r2SCAN meta-GGA predicts that nitrogen incorporated on the oxygen sublattice in rutile tin dioxide has an acceptor ionization energy (0/-) of 1.65 eV.